DFT-r2SCAN predicts that MgNiGaO₄ (Imma, #74) (remark: another spin order may be lower) has a net moment per formula unit of 1.00 μB.